Within r2SCAN+rVV10, P2_1/m Ta2Se3(10-1) covered by C2/m TaAs2(20-1), lattice match 2 is found to have an interface separation energy of 0.607 J/m2, a shortest nearest-neighbor distance across the interface of 2.94 angstrom and a contact potential difference Φ(film) − Φ(substrate) of 0.655 eV.

Within r²SCAN, orthorhombic MgAu2(SO4)4 in Fdd2 is found to have a modulus of rigidity (G) of 23.1 GPa, an E-modulus of 59.1 GPa, a negative ratio of transverse to axial strain of 0.28, a D_calc of 4.23 g/cm3, an inverse volume compressibility of 39.5 GPa and an elastic anisotropy (universal index) of 1.3.

Within r2SCAN with HSE06 band edges, Nb_{Ti} in monoclinic Sr2TiO(PO4)2 in Cc (remark: further charges may be stable) is found to have a transition level ε(+/0) measured from the VBM of 3.63 eV.

Within r2SCAN with HSE06 band edges, Mg vacancy in MgBeS2 in I-42d is found to have a transition level ε(2+/0) measured from the VBM of 1.02 eV, a transition level ε(2+/0) measured down from the CBM of 3.16 eV, a transition level ε(-/2-) measured from the VBM of 2.11 eV and a transition level ε(-/2-) measured down from the CBM of 2.07 eV.

tetragonal PtCu4Zn5 in P4/mmm was studied in r²SCAN, where its cell volume per atom equals 12.8 Å³/atom.

Within r²SCAN, a (20-1)-oriented surface of monoclinic BaCu2F8 in C2 (top layer F, then F and Cu) is found to have a directionally averaged tensile surface stress of 0.8 N/m.

orthorhombic Rh5AgZn6 in Immm was studied in r²SCAN, where its number of 4d electrons per rhodium atom in filled states equals 8.8, its centroid of the occupied Rh 4d PDOS (EF = 0) equals -1.94 eV, its number of 4d electrons per silver atom in filled states equals 9.8, its centroid of the occupied Ag 4d PDOS (EF = 0) equals -5.23 eV, its number of 3d electrons per zinc atom in filled states equals 10 and its centroid of the occupied Zn 3d PDOS (EF = 0) equals -6.89 eV.

tetragonal InSnO2F in P4mm was studied in HSE, where its calculated minimum vertical gap between the valence and conduction bands equals 3.27 eV, its calculated band gap including spin-orbit coupling equals 2.56 eV and its calculated minimum direct band gap with spin-orbit coupling equals 3.26 eV.

trigonal SrCa2FeH8 in P-3m1 was studied in r²SCAN, where its average Bader volume per Sr atom equals 20.2 Å³, its average Bader volume per Ca atom equals 12.8 Å³, its average Bader volume per Fe atom equals 11.0 Å³ and its average Bader volume per H atom equals 10.1 Å³.

SmRh2Si2 in I4/mmm was studied in r²SCAN, where its σ_abs/V for a small spherical nanoparticle in water at λ = 400–700 nm equals 21 μm²/μm³ and its σ_abs/V for a small spherical nanoparticle in water at λ = 700–1350 nm equals 5.0 μm²/μm³.

Within HSE, hexagonal ScCd2 in P6/mmm (with the lattice vectors of ScZn2) is found to have a calculated energy gap of 0.00 eV.

A (01-12)-oriented surface of rhombohedral CoRuF6 in R-3 (top layer half a plane of F, then 2 F, CoRu, 2 F, 2 F and 2 F) was studied in r2SCAN+U, where its calculated surface band gap equals 0.42 eV.

tetragonal Li2InGaSe4 in I-4 (+1% [001] uniaxial strain) was studied in r²SCAN, where its total energy per atom referenced to zero strain equals 0.206 meV per atom and its tension-positive uniaxial stress equals 0.270 GPa.

tetragonal Ba2CoSi2O7 in P-42_1m was studied in r2SCAN+U and HSE06, where its static dielectric constant equals 8.2.

Within r2SCAN+rVV10, a-(HfO2)0.654(La2O3)0.235(ZrO2)0.111 (remark: a learned potential made the glass) is found to have a harmonic cV at 100 K of 0.137 J/(g K), a harmonic cV at 150 K of 0.198 J/(g K), a harmonic cV at 200 K of 0.244 J/(g K), a harmonic cV at 250 K of 0.277 J/(g K), a harmonic cV at 300 K of 0.301 J/(g K) and a harmonic cV at 400 K of 0.330 J/(g K).

W_{Nb} in B-niobium pentoxide in C2/c was studied in HSE (remark: further charges may be stable), where its ZPL (h⁺ capture at q = 0) equals 3.53 eV, its reorganisation energy λ for hole capture by a centre of charge 0 equals 0.73 eV, its mean phonon energy ħω for hole capture at q = 0 equals 91 meV, its S (Huang–Rhys, lower bound) for h⁺ capture at q = 0 equals 8.0, its classical nonradiative hole-trapping barrier (defect charge 0 before capture) equals 2.71 eV and its emission peak energy for radiative hole capture in charge state 0 equals 2.80 eV.

Fd-3m ZnAl2O4(110) covered by Fm-3m Co2MnSi(110) was studied in r2SCAN+rVV10, where its shortest nearest-neighbor distance across the interface equals 1.87 angstrom and its interfacial dipole equals 0.0677 eV.

Li_{Zn} in monoclinic Cd2ZnTe3 in Cc (under the most favorable growth conditions for the defect) was studied in r2SCAN+rVV10 with HSE06 band edges, where its formation energy (EF = Eg/2) equals 0.10 eV.

orthorhombic BiZrO4 in Cmmm was studied in r²SCAN, where its T_lum (film thickness 10 nm) equals 88 %, its bandwidth of hyperbolic dispersion equals 0.66 eV and its interband ε2 averaged over 800–2500 nm equals 0.00.

tetragonal MnGaGe in P4/nmm was studied in r²SCAN, where its elastic stiffness constant C11 equals 105 GPa, its elastic stiffness constant C12 equals 57.3 GPa, its elastic stiffness constant C13 equals 48.3 GPa, its elastic stiffness constant C33 equals 182 GPa, its elastic stiffness constant C44 equals 53.2 GPa and its elastic stiffness constant C66 equals 39.6 GPa.

orthorhombic Ta7V in Pmmm ((100) biaxial strain, ε = +0.8%) was studied in PET-OMat-S (machine-learned potential), where its cell volume per atom equals 17.8 Å³/atom.

trigonal CsSrGaF6 in P312 was studied in r²SCAN, where its electron mass m* in the basal (ab) plane equals 0.60 m0 and its electron effective mass along the c axis equals 0.57 m0.

Within r²SCAN, rhombohedral Ce4Si3S12 in R3c is found to have a calculated minimum vertical gap between the valence and conduction bands of 0.84 eV. Experiment gives it a band gap of 2.38 eV (trigonal).

Within r2SCAN+rVV10, the interface between Fe(110) and diamond-structured C(111) (remark: this method failed its lab check) is found to have a work of interfacial separation per unit area of 2.48 J/m2, a work of adhesion (limited to the metal's work of cohesion) of 2.48 J/m2 and an angle of contact of 97 °. Experimentally, Fe on C (graphite) has a work of adhesion of 3.62 J/m² (1823 K, liquid metal, carbon-free melt, non-equilibrium contact).

Within r2SCAN+SOC, tetragonal K5NaO2Se in P4/mmm is found to have an energy separation of the spin-split valence bands of 0.00 meV, an α (VB spin splitting) of 0.00 eV Å, an energy separation of the spin-split conduction bands of 0.00 meV and a spin-splitting coefficient αCB of 0.00 eV Å.

Within PET-OMat-S (machine-learned potential), FeRh4AuGa2 in P4/mmm (-1.5% biaxial strain in the (001) plane) (remark: doubtful: it relaxed to a cell whose proportions differ from the given one's by over 8%) is found to have a cell volume per atom of 14.4 Å³/atom.

cubic K2CdNiF6 in Fm-3m was studied in r2SCAN+U, where its average Bader volume per K atom equals 19.2 Å³, its average Bader volume per Cd atom equals 13.4 Å³, its average Bader volume per Ni atom equals 8.5 Å³ and its average Bader volume per F atom equals 14.5 Å³.

tetragonal VRu2Rh in P4/mmm was studied in r²SCAN, where its unscreened free-electron (Drude) plasma energy equals 7.11 eV, its lowest plasmon energy ħω_pl equals 9.88 eV, its LSPR quality factor −ε′/ε″ (λ = 633 nm) equals 0.12, its absorptance averaged over the solar spectrum in the opaque limit equals 26 %, its T_lum (film thickness 10 nm) equals 6 % and its bandwidth of hyperbolic dispersion equals 0.00 eV.

Within Boltzmann equation in the hybrid HSE06, rhombohedral molybdenum(III) oxide in R-3c is found to have a coherence (tunnelling) conductivity normalised to total κL at 300 K (HSE06 + BTE) of 0.48 % and a HSE06 mean relative line width of the phonon modes at 300 K from the Peierls-Boltzmann equation of 0.39 %.

Ir substituting for Ni at the NiSi2(001)/Si(001) interface (1.69×10¹⁴ atoms/cm²) was studied in r²SCAN (remark: an idealized interface; this method failed its lab check), where its relative energy when substituting for Si in the bulk-like region of Si (main interface site = 0) equals 2.10 eV, its E(Ni site, 1st atomic layer of NiSi2) − E(main interface site) equals 0.31 eV, its ΔE vs. main interface site (Ni site, 3rd atomic layer of NiSi2) equals 0.00 eV and its E_rel (Ni site, NiSi2 interior, main interface site = 0) equals -0.15 eV.

Within r²SCAN, rhombohedral Ba2CaPt9 in R-3m is found to have a D(EF) with spin-orbit interaction of 0.62 per eV per atom.

Within r²SCAN, CuRuTeO6 in C2/c (at 300 K) is found to have a κph ∥ a of 6.3 W/m-K, a b-axis lattice thermal conductivity of 6.5 W/m-K and a lattice thermal conductivity along the c axis of 3.4 W/m-K.